Within r2SCAN, tetragonal Co3GaAl2 [P4/mmm] is found to have a cell volume per atom of 11.3 A^3/atom. Interstitial N in amorphous AlN (mean over sites) was studied in HSE06 (remark: this method missed its lab check in oxides; a learned potential made the glass; often inside a band), where its unrelaxed charge transition level from E_VBM, -2 → -3 in the -2 geometry equals 3.55 eV and its -2 → -3 charge transition level below the conduction band bottom, atoms fixed in the relaxed structure of charge state -2 equals -0.03 eV. PbHClF2 [P21/m] was studied in r2SCAN, where its average Bader volume of Pb equals 21.0 Å³, its average Bader volume of H equals 0.9 Å³, its average Bader volume of Cl equals 26.6 Å³ and its average Bader volume of F equals 14.5 Å³. K2FeP2O7 [P-421m] was studied in r²SCAN+U, where its C11 equals 106 GPa, its C12 equals 50.4 GPa, its C13 equals 28.7 GPa, its C33 equals 60.5 GPa, its C44 equals 20.8 GPa and its C66 equals 31.9 GPa. hexagonal NbB2 (+4.5% shear, axes [1-100] and [11-20]) was studied in r2SCAN, where its nearest-neighbor distance averaged over all atoms equals 1.976 Å, its shortest center-to-vertex distance in the B coordination polyhedron equals 1.755 Å and its longest B–neighbour distance in the first coordination sphere equals 1.831 Å. tetragonal Mn2Pt8P [P4/mmm] was studied in r²SCAN + spin-orbit coupling, where its orbital moment of P for c-axis magnetisation equals -0.003 Bohr magnetons. Te and Zn on each other's sites in Zn2TeSe [Cm] (charge: 0) was studied in r²SCAN+rVV10, where its swap energy ΔE_swap for two nearby atoms equals 4.72 eV. A (10-10)-oriented surface of trigonal TaWCo4 [P-3m1] (film 4.0 angstroms in thickness) was studied in PBEsol+DMFT, where its largest long-lived d-shell local moment in the paramagnetic state equals 0.481 Bohr magnetons, its largest instantaneous d-shell magnetic moment equals 1.537 Bohr magnetons and its mass enhancement m*/m equals 1.555.